DFT results

ZrMnGe2 (P4/nmm)
functional: r2SCAN + SOC
magnetic anisotropy constant: 0.78 MJ/m³
magnetic anisotropy energy: 0.34 meV per magnetic atom

triclinic Co2Pd2Pt5 (P-1)
functional: r2SCAN + SOC
magnetic anisotropy constant: 6.27 MJ/m³
magnetic anisotropy field: 26 T
magnetic hardness parameter: 4.58
bound on the energy product: 75 kJ/m³
spin magnetisation: 0.61 T